{"compound": "In3Pt2Ba3", "space_group": "Cmcm, #63", "method": "DFT-r2SCAN", "interband ε2 (0.5 eV)": 66, "interband ε2 (0.75 eV)": 38, "interband ε2 (1 eV)": 22, "interband ε2 (1.25 eV)": 18, "interband ε2 (1.5 eV)": 15, "interband ε2 (2 eV)": 10}
{"compound": "CrTl3Cs3Br8", "space_group": "C2/m, #12", "method": "r2SCAN+U+rVV10", "energy above hull [meV/atom]": 85, "density [g/cm³]": 4.54, "formation energy with spin-orbit coupling [eV/atom]": -1.295}
{"compound": "HfSi(001) on top of P2O5(100)", "method": "r2SCAN+rVV10", "remark": "this method failed a lab check: work of separation", "work of separation [J/m²]": 0.479}
{"compound": "Pb2O3", "space_group": "P2_1/c, #14", "system": "H at an interstitial site, in equilibrium with the competing phases the host would decompose into", "method": "r2SCAN with HSE06 band edges", "remark": "further charges may be stable", "formation energy with Fermi level in mid gap [eV]": 0.45}
{"compound": "Ni2Mn", "space_group": "I4_1/amd, #141", "system": "(112) facet", "method": "DFT-r2SCAN", "surface energy [J/m²]": 2.31}
{"compound": "BiDy2Rb3Te6", "space_group": "C2/m, #12", "method": "r2SCAN+rVV10", "hole mass (along b) [m_e]": 1.3, "hole mass (at 3° from a) [m_e]": 1.4, "hole mass (at 3° from the normal to the ab plane) [m_e]": 5.2}
{"compound": "NiLa2BaO5", "space_group": "Immm, #71", "method": "r2SCAN+U", "electrons per atom (filled shells, Ba 5p)": 5.9, "band centre from the valence band top (filled shells, Ba 5p) [eV]": -11.84, "electrons per atom (filled shells, La 5d)": 1.3, "band centre from the valence band top (filled shells, La 5d) [eV]": -2.53, "electrons per atom (filled shells, La 4f)": 0.2, "band centre from the valence band top (filled shells, La 4f) [eV]": -1.61}
{"compound": "Fe6Ga2C", "space_group": "P4/mmm", "method": "DFT-r2SCAN", "permittivity at 633 nm (ε1)": 2.1, "permittivity at 633 nm (ε2)": 20}
{"compound": "double perovskite MoNiBa2O6", "space_group": "Fm-3m, #225", "method": "DFT-HSE06", "calculated least direct gap [eV]": 3.88, "density [g/cm³]": 6.71, "energy above competing phases [meV/atom]": -9}
{"compound": "CuMnSe2O8", "space_group": "C2/m, #12", "method": "DFT-HSE06", "sizes of the largest moments within atomic spheres (Mn) [μB]": 4.32, "sizes of the largest moments within atomic spheres (Cu) [μB]": 0.79}
{"compound": "monoclinic HfO2", "space_group": "P21/c", "system": "Al on Hf's site next to Sr on Hf's site", "method": "DFT-r2SCAN", "remark": "the host may rearrange around Al_Hf–Sr_Hf(0); the host may rearrange around Al_Hf–Sr_Hf(-1)", "transition level above valence band (0/-1) [eV]": 0.06}
{"compound": "C11H13N5O4", "space_group": "P2_1, #4", "method": "r2SCAN+rVV10", "electron density of states mass [m_e]": 6.8, "effective density of conduction states at 300 K [per cm³]": 4.5e+20, "distance to the next conduction band [eV]": 0.00, "hole mass [m_e]": 9.5, "hole density of states mass [m_e]": 7.3, "effective density of valence states at 300 K [per cm³]": 5e+20}
{"compound": "amorphous 83SnO2·8.8Al2O3·8.2In2O3", "method": "r2SCAN with HSE06's shift", "remark": "a learned potential made the glass", "calculated Tauc gap [eV]": 2.428, "refractive index at 633 nm": 2.031}
{"compound": "HfS2", "space_group": "P-3m1, #164", "system": "at the lattice parameters of PtS2", "method": "BEEF-vdW", "remark": "doubtful: it relaxed to a cell whose proportions differ from the given one's by over 8%", "bulk modulus [GPa]": 42}
{"compound": "NaBeP", "space_group": "P63/mmc", "method": "PBEsol on HSE06 bands+SOC", "electron mobility at 300 K (mean over directions) [cm²/(V s)]": 48.77, "electron mobility at 300 K (in the basal plane) [cm²/(V s)]": 53.34, "electron mobility at 300 K (along c) [cm²/(V s)]": 39.62, "hole mobility at 300 K (mean over directions) [cm²/(V s)]": 49.36, "hole mobility at 300 K (in the basal plane) [cm²/(V s)]": 71.02, "hole mobility at 300 K (along c) [cm²/(V s)]": 6.050}
{"compound": "PbPd5P", "space_group": "P4/mmm, #123", "method": "DFT-r2SCAN", "remark": "doubtful: two programs disagree under PBEsol", "refractive index at 193 nm": 1.534}
{"compound": "Cs6H2Br3Cl", "space_group": "C2/m, #12", "method": "r2SCAN+rVV10", "energy above hull [meV/atom]": 44, "cohesive energy [eV/atom]": 2.73, "density [g/cm³]": 3.63}
{"compound": "wurtzite LiCl", "system": "(21-30) facet", "method": "DFT-r2SCAN", "surface energy [J/m²]": 0.27}
{"compound": "Mg2SrSb2", "space_group": "P-3m1, #164", "method": "r2SCAN+rVV10", "electron mass (in the ab plane) [m_e]": 0.24, "electron mass (along c) [m_e]": 1.5}
{"compound": "PbGeSiN4", "space_group": "Imma, #74", "system": "at the lattice parameters of SnGeSiN4", "method": "M05", "calculated band gap [eV]": 2.80}
{"compound": "Au4PtBa7", "space_group": "Cm, #8", "method": "DFT-r2SCAN", "states at the Fermi level per eV per atom of its element (Ba 5d)": 0.67, "states at the Fermi level per eV per atom of its element (Pt 5d)": 0.042, "states at the Fermi level per eV per atom of its element (Au 5d)": 0.022}
{"compound": "V3Te4", "space_group": "C2/m, #12", "method": "r2SCAN+SOC", "magnetic anisotropy constant [MJ/m³]": 0.90, "magnetic anisotropy energy [meV per magnetic atom]": 0.32, "magnetic anisotropy field [T]": 4.8, "magnetic hardness parameter": 2.24, "bound on the energy product [kJ/m³]": 45, "spin magnetisation [T]": 0.48}
{"compound": "Cu3MnSe2S2", "space_group": "Cmm2", "method": "DFT-r2SCAN", "magnetic moment [μB per atom]": 0.00}
{"compound": "Ga2InP2As", "space_group": "Cm, #8", "system": "at the lattice parameters of InGa2P2Sb", "method": "DFT (LDA)", "remark": "doubtful: the gap is so narrow that the bands may be crossed or inverted", "calculated smallest direct gap [eV]": 0.140}
{"compound": "ordered CaIr2Sn0.5Ge1.5", "space_group": "P-4m2, #115", "method": "DFT-r2SCAN", "width of hyperbolic range [eV]": 0.00, "mean interband ε2 from 800 to 2500 nm": 37}
{"compound": "Al5Ag6Ti", "space_group": "Cmmm, #65", "method": "PET-OMat-S (machine-learned potential)", "formation energy [eV per atom]": -0.04}
{"compound": "AlCuDy", "space_group": "P-62m, #189", "method": "DFT-r2SCAN", "bulk modulus [GPa]": 90}
{"compound": "KPdBrF2", "space_group": "Cmcm", "method": "DFT-r2SCAN", "volume [Å³ per atom]": 18.7}
{"compound": "Co2ZrSi2", "space_group": "I4/mmm, #139", "method": "DFT-r2SCAN", "remark": "without LO-TO splitting", "highest zone-center phonon [cm⁻¹]": 510}
{"compound": "YPrCl3", "space_group": "C2/m, #12", "method": "r2SCAN+rVV10", "electron mass (along b) [m_e]": 1.0, "electron mass (at 5° from c) [m_e]": 1.8, "electron mass (at 5° from the normal to the bc plane) [m_e]": 11}
{"compound": "CuAu2Pd5", "space_group": "I4/mmm, #139", "method": "DFT-PBEsol", "elastic constant C44 [GPa]": 78.60, "Poisson's ratio (Hill average)": 0.368, "longitudinal speed of sound in a polycrystal [km/s]": 4.389, "transverse speed of sound in a polycrystal [km/s]": 2.008, "elastic Debye temperature [K]": 274.4}
{"compound": "ScZrPt6", "space_group": "P4/mmm", "method": "DFT-r2SCAN", "states at the Fermi level [per eV per atom]": 0.40}